Compound; Symmetry; System; Functional; Remark; Result
Y4Cu3Bi8; P-4m2; -; r2SCAN+rVV10; -; Fermi-level density of states g(E_F) in the presence of SOC 0.31 per eV per atom
InGaZnO4; P2/m; interstitial F next to interstitial H, an ordered alloy; PBE0; F_i can rearrange into a lower defect; "binding energy of the complex for (F_i–H_i)^• formed from F_i^× + H_i^• (positive means attraction) 0.41 eV; binding energy of the complex for (F_i–H_i)^× formed from F_i′ + H_i^• (positive means attraction) 0.76 eV"